First-principles data

* Hf6NbCr2In3 (space group Cmmm): HSE unit-cell volume (Z = 2) 474.7 Å³